Calculations on Na5H(OH)4 (Cm) with r2SCAN meta-GGA yield a cell volume of 291.2 Å³ and a number of formula units Z of 2.
Calculations on rock-salt PbSe with DFT-LDA yield a cell volume (Z = 4) of 216.3 Å³.
Calculations on Al6As5Sb (P3m1) with DFT (PBE) yield a cell volume (Z = 1) of 295.2 Å³.
Calculations on Li2Mg5N4 (I-42m) with r2SCAN meta-GGA yield a cell volume of 247.5 Å³ and a number of formula units Z of 2.
With r2SCAN meta-GGA, we obtain for TaCoGe (F-43m) a cell volume of 181.7 Å³ and a number of atoms in the cell of 12.
With HSE06 hybrid DFT, we obtain for Hf3TaCN3 (No. 123) a cell volume of 91.56 Å³ and a number of formula units Z of 1.
With DFT (PBE), we obtain for ZrGeO4 (No. 13) a cell volume of 152.5 Å³ and a number of atoms in the cell of 12.
With PET-MAD-S 1.6 (machine-learned potential), we obtain for NaAgSe (No. 194) a cell volume of 134.9 Å³ and a number of atoms in the cell of 6.